Calculated properties

| Crystal | Space group | System | Theory | Remark | Result |
|---|---|---|---|---|---|
| CaAl2S4 (calcium thioaluminate) | P-42m, #111 | - | PBEsol | - | lowest Γ-point phonon frequency excluding acoustic modes (imaginary reported as negative) 93.53 cm-1; ε∞ (isotropic average) 4.358; long-wavelength index of refraction (isotropic average) 2.088; birefringence n∥ − n⊥ relative to the optic axis -0.069 |
| Na4PbGe2S6 | C2 | - | r2SCAN | - | distance between the nearest germanium and sulfur atoms 2.22 angstrom; distance between the nearest sodium and sulfur atoms 2.86 angstrom; distance between the nearest lead and sulfur atoms 3.00 angstrom |
| GaMoSbO6 | P42nm, #102 | - | r2SCAN and HSE06 | - | square of the largest thickness-shear coupling factor k 0.0 %; largest effective transverse piezoelectric coefficient of a clamped film 0.03 C/m²; maximum energy harvesting figure of merit 0.01 GPa |
| CaB4S7 | Pmn21, #31 | Er on the Ca site | r2SCAN with HSE06 band edges | 4f levels left out | transition level ε(+1/-1) measured from the VBM 2.66 eV; transition level ε(+1/-1) measured down from the CBM 1.11 eV; transition level ε(-1/-2) measured from the VBM 3.62 eV; transition level ε(-1/-2) measured down from the CBM 0.15 eV |
| LaIrIn3 | I4mm | - | PBEsol | - | lowest Γ-point phonon frequency excluding acoustic modes (imaginary reported as negative) 36.89 cm-1 |
| Ba2LaSbO6 | R-3, #148 | - | HSE06+BSE | doubtful | binding energy Eb of the lowest-energy direct exciton 0.833 eV; n_BSE(589 nm) 2.028 |
| Li2ZnSiO4 (lithium zinc orthosilicate) | P21/c, #14 | - | r2SCAN | - | mean on-site force constant Φii of Li 78 N/m; mean on-site force constant Φii of Zn 196 N/m; mean on-site force constant Φii of Si 731 N/m; mean on-site force constant Φii of O 291 N/m |
| Sc6SiP2Se3 | C2/m, #12 | - | r2SCAN | - | principal component of the electric field gradient at the silicon site 0.29 ×10²¹ V/m²; Si quadrupolar asymmetry parameter ηQ 0.42; principal component of the electric field gradient at the phosphorus site 0.11 ×10²¹ V/m²; P quadrupolar asymmetry parameter ηQ 0.66 |